DFT results

ScGaAl2N4 [Pmm2] was studied in r2SCAN, where its unit cell volume equals 92.81 Å³ and its number of atoms in the cell equals 8. Within PET-OMAD-S+D3(BJ) (machine-learned potential), AgTe [Pnma] (remark: doubtful: it relaxed to a cell whose proportions differ from the given one's by over 8%) is found to have a cell volume V of 737.1 Å³, a number of atoms in the cell of 32 and a volume per atom of 23.03 Å³. TaZn [P4/mmm] was studied in r2SCAN, where its unit-cell volume (8 atoms) equals 127.8 Å³. Ba5Ta4O15 [P-3m1] was studied in r2SCAN+D4, where its unit-cell volume equals 343.0 Å³, its number of formula units Z equals 1 and its volume per atom equals 14.29 Å³. Al3BP3As [Pmm2] was studied in PBEsol, where its unit cell volume equals 297.7 Å³ and its number of atoms in the cell equals 16. Bi2RuFeO6 [P4/mmm] was studied in r2SCAN, where its volume of the unit cell (Z = 1) equals 121.6 Å³ and its volume per atom equals 12.16 Å³. Co2PtCu8 [C2/m] was studied in r2SCAN, where its cell volume V equals 262.0 Å³, its number of atoms in the cell equals 22 and its volume per atom equals 11.91 Å³. Within MACE-MPA-0 (machine-learned potential), PbBiFeZrO6 [Imm2] is found to have a unit cell volume of 303.9 Å³ and a number of formula units Z of 2. Within LDA, Al2AsP [P3m1] is found to have a unit cell volume (8 atoms) of 170.3 Å³ and a volume per atom of 21.29 Å³. Within LDA, W3Ru [Pm-3n] is found to have a volume of the conventional unit cell of 119.4 Å³, a number of atoms in the cell of 8 and a volume per atom of 14.93 Å³. Within PET-MAD-S 1.6 (machine-learned potential), Zn2Sn [Fm-3m] is found to have a volume of the conventional unit cell (Z = 4) of 255.5 Å³. Within r2SCAN, TiPd3Zn2 [P4/mmm] is found to have a unit cell volume of 86.53 Å³, a number of formula units Z of 1 and a volume per atom of 14.42 Å³. Within HSE06, Ba2HfGeO6 [P4/mmm] is found to have a unit-cell volume of 130.4 Å³ and a number of atoms in the cell of 10. Within SevenNet-l3i5 (machine-learned potential), Y4PtTe3 [Cmmm] is found to have a volume of the unit cell (16 atoms) of 470.6 Å³ and a volume per atom of 29.41 Å³. Within r2SCAN, GdRu2Si2 [I4/mmm] is found to have a cell volume V of 167.3 Å³, a number of formula units Z of 2 and a volume per atom of 16.73 Å³. CoAu2Cu [C2/m] was studied in EAM (force field), where its unit cell volume (Z = 2) equals 115.1 Å³. rock-salt ZrN [Fm-3m] was studied in HSE06, where its conventional cell volume (8 atoms) equals 94.96 Å³. Within r2SCAN, PdBr2 [Pa-3] is found to have a cell volume of 275.1 Å³ and a number of formula units Z of 4. RbZn2Sb2 [I4/mmm] was studied in r2SCAN+rVV10, where its unit cell volume (Z = 2) equals 281.8 Å³. CaNiAl4 [Pmma] was studied in r2SCAN, where its conventional cell volume equals 208.4 Å³ and its number of atoms in the cell equals 12. Within r2SCAN, CoNi2Si6 [Fmmm] is found to have a unit-cell volume of 457.0 Å³ and a number of atoms in the cell of 36. Within HISS, InB3P4 [Cm] is found to have a unit cell volume (Z = 2) of 230.2 Å³. BaPdAgIn2 [I4mm] was studied in PBEsol, where its unit cell volume equals 249.0 Å³ and its number of atoms in the cell equals 10. Within r2SCAN, HfMo4C5 [R-3m] is found to have a unit-cell volume (hexagonal axes, Z = 3) of 317.1 Å³. Rb2CuPo2 [Ibam] was studied in r2SCAN, where its volume of the unit cell equals 806.8 Å³, its number of formula units Z equals 4 and its volume per atom equals 40.34 Å³. SrPbFeNbO6 [F-43m] was studied in PET-OMat-S (machine-learned potential) (remark: not the ground state), where its volume of the conventional unit cell equals 506.2 Å³ and its number of formula units Z equals 4. C18H24N6O6S2 [P-1] was studied in r2SCAN+rVV10, where its unit-cell volume equals 537.0 Å³, its number of formula units Z equals 1 and its volume per atom equals 9.590 Å³. ScPd2Ga4 [R-3m] was studied in r2SCAN+rVV10, where its cell volume (hexagonal axes) equals 345.6 Å³ and its number of formula units Z equals 3. KCu2NbSe4 [Ama2] was studied in PBE, where its cell volume (32 atoms) equals 858.9 Å³. LaZr2Pt [P4_2/n] was studied in r2SCAN, where its conventional cell volume (Z = 8) equals 799.0 Å³ and its volume per atom equals 24.97 Å³. La2CrMoO6 [R-3] was studied in r2SCAN, where its unit-cell volume (hexagonal axes) equals 372.9 Å³ and its number of formula units Z equals 3. NaLi3TiS4 [P-43m] was studied in PBEsol, where its unit cell volume equals 202.1 Å³, its number of formula units Z equals 1 and its volume per atom equals 22.45 Å³.